Mn3Ni12Ga in P4/mmm
functional: r2SCAN + spin-orbit coupling
spin-only magnetisation: 1.14 T

Ni6AlSi in P4/mmm, No. 123
functional: r2SCAN + spin-orbit coupling
spin-only magnetisation: 0.17 T

Mn4Rh2As3 in Amm2
functional: r2SCAN + spin-orbit coupling
spin-only magnetisation: 0.73 T

Pd2Pt in P-3m1, No. 164
functional: r2SCAN + spin-orbit coupling
spin-only magnetisation: 0.28 T

Ta2MnRh in P4/mmm, No. 123
functional: r2SCAN + spin-orbit coupling
spin-only magnetisation: 0.48 T

Y2Fe3Co in R-3m, No. 166
functional: r2SCAN + spin-orbit coupling
spin-only magnetisation: 0.81 T

Fe3Ni4Al in I4/mmm, No. 139
functional: r2SCAN + spin-orbit coupling
spin-only magnetisation: 1.41 T

FeNi5 in Cmmm, No. 65
functional: r2SCAN + spin-orbit coupling
spin-only magnetisation: 1.20 T

RbEuIrH6 in F-43m, No. 216
functional: r2SCAN + spin-orbit coupling
spin-only magnetisation: 0.67 T

Co2Ni5Ir2 in P-1, No. 2
functional: r2SCAN + spin-orbit coupling
spin-only magnetisation: 0.97 T

Ni3Ir in Cmmm
functional: r2SCAN + spin-orbit coupling
spin-only magnetisation: 0.64 T

NiRhCu3 in Cc, No. 9
functional: r2SCAN + spin-orbit coupling
spin-only magnetisation: 0.15 T

LuFe4Ge2 in Pnnm, No. 58
functional: r2SCAN + spin-orbit coupling
spin-only magnetisation: 1.09 T

MnNi3 in I4/mmm, No. 139
functional: r2SCAN + spin-orbit coupling
spin-only magnetisation: 1.47 T
experiment: MnNi3 (Pm-3m): saturation magnetisation = 1.09 T (0 K, atomically ordered, absolute saturation)

FeNi2Rh in I4/mmm, No. 139
functional: r2SCAN + spin-orbit coupling
spin-only magnetisation: 1.35 T

Cu2Sb-type MnAlGe in P4/nmm
functional: r2SCAN + spin-orbit coupling
spin-only magnetisation: 0.62 T
experiment: saturation magnetisation = 0.36 T